DFT results

We ran r2SCAN on HfCu2Al (P63/mmc) and found that its cell volume (8 atoms) is 119.6 Å³.
We ran PBE+D3(BJ) on PtPI (P3m1) and found that its unit cell volume is 63.25 Å³ and its number of atoms in the cell is 3.
We ran PBEsol on Th3C2Te (P-3m1) and found that its conventional cell volume (Z = 1) is 133.6 Å³.
We ran r2SCAN on Ca2Au2Pb (P4/mbm) and found that its unit-cell volume (10 atoms) is 250.5 Å³.
When Zn3V2O8 (P21/c) is calculated with r2SCAN, the volume of the conventional unit cell is 347.1 Å³ and the number of atoms in the cell is 26.
When CaSc2SiO6 (Cc) is calculated with r2SCAN, the volume of the conventional unit cell is 501.9 Å³, the number of formula units Z is 4 and the volume per atom is 12.55 Å³.
We ran PBEsol on MoB2 (P63/mmc) and found that its conventional cell volume (Z = 4) is 108.1 Å³ and its volume per atom is 9.006 Å³.
When BiCa2 (I4/mmm) is calculated with PBE, the conventional cell volume (12 atoms) is 402.0 Å³ and the volume per atom is 33.50 Å³.
We ran PET-MAD-S 1.6 (machine-learned potential) on Ge2SnSi2C3 (P1) and found that its unit-cell volume (Z = 2) is 229.8 Å³ and its volume per atom is 14.37 Å³.
We ran HSE06 on GaScCaO4 (Pnma) and found that its unit cell volume (Z = 4) is 356.7 Å³.
We ran r2SCAN on Ti6ZnIn (Pm-3) and found that its cell volume V (Z = 1) is 136.4 Å³.
We ran r2SCAN+rVV10 on TlAlS2O8 (R-3m) and found that its volume of the unit cell (hexagonal axes, 36 atoms) is 482.0 Å³ and its volume per atom is 13.39 Å³.
We ran SCAN on SnAg3NaSe4 (P-43m) and found that its conventional cell volume is 263.7 Å³ and its number of atoms in the cell is 9.
We ran r2SCAN on Ga2Pd (Fm-3m) and found that its unit cell volume is 207.4 Å³ and its number of formula units Z is 4.
We ran r2SCAN on TiO(SO4)·H2O (P212121) and found that its unit cell volume (40 atoms) is 433.6 Å³.
When AlB2-type MgB2 (P6/mmm) is calculated with LDA, the unit cell volume (Z = 1) is 28.13 Å³ and the volume per atom is 9.376 Å³.